{"formula": "(010) Cd₅(SH)S₄Cl surface", "sg": "Pmn2₁, #31", "xc": "r2SCAN+rVV10", "remark": "about 1.0 eV more on a face of like energy", "semilocal ionisation potential IP = E_vac − E_V [eV]": 6.21, "E_vac − E_CBM (semilocal DFT) [eV]": 4.36}